r2SCAN predicts that Sc6ZnGa5 (Cmmm, No. 65) has an intraband plasma frequency of 3.26 eV, a Fermi velocity v_F (rms) of 4.29 ×10⁵ m/s, an electrical resistivity times electron MFP of 22.4 ×10⁻¹⁶ Ω m², a minimum plasma frequency of 2.95 eV, an ω_p,max of 3.40 eV and a resistivity–mean free path product along the best axis of 21.1 ×10⁻¹⁶ Ω m².

r2SCAN gives PdCuZn2 (P4/mmm, No. 123) an intraband plasma frequency of 8.00 eV, a Fermi velocity v_F (rms) of 9.85 ×10⁵ m/s, an electrical resistivity times electron MFP of 7.85 ×10⁻¹⁶ Ω m², a minimum plasma frequency of 7.77 eV, an ω_p,max of 8.44 eV and a resistivity–mean free path product along the best axis of 7.84 ×10⁻¹⁶ Ω m².

r2SCAN gives Eu2(AsO4)(CO3) (P-1, No. 2) an intraband plasma frequency of 0.18 eV, a Fermi velocity v_F (rms) of 0.11 ×10⁵ m/s, an electrical resistivity times electron MFP of 181 ×10⁻¹⁶ Ω m², a minimum plasma frequency of 0.14 eV, an ω_p,max of 0.21 eV and a resistivity–mean free path product along the best axis of 132 ×10⁻¹⁶ Ω m².

r2SCAN predicts that Sc5Ni4Zn (P4/mmm, No. 123) has an intraband plasma frequency of 5.49 eV, a Fermi velocity v_F (rms) of 5.10 ×10⁵ m/s, an electrical resistivity times electron MFP of 8.70 ×10⁻¹⁶ Ω m², a minimum plasma frequency of 5.10 eV, an ω_p,max of 5.68 eV and a resistivity–mean free path product along the best axis of 8.30 ×10⁻¹⁶ Ω m².

r2SCAN+rVV10 predicts that RbSnGeTe3 (Cmcm, No. 63) has an intraband plasma frequency of 1.89 eV, a Fermi velocity v_F (rms) of 5.45 ×10⁵ m/s, an electrical resistivity times electron MFP of 76.3 ×10⁻¹⁶ Ω m², a minimum plasma frequency of 0.51 eV, an ω_p,max of 2.93 eV and a resistivity–mean free path product along the best axis of 30.5 ×10⁻¹⁶ Ω m².

r2SCAN+rVV10 gives Y6C2Bi3 (I4/mmm, No. 139) an intraband plasma frequency of 1.95 eV, a Fermi velocity v_F (rms) of 3.46 ×10⁵ m/s, an electrical resistivity times electron MFP of 47.2 ×10⁻¹⁶ Ω m², a minimum plasma frequency of 0.82 eV, an ω_p,max of 2.32 eV and a resistivity–mean free path product along the best axis of 33.9 ×10⁻¹⁶ Ω m².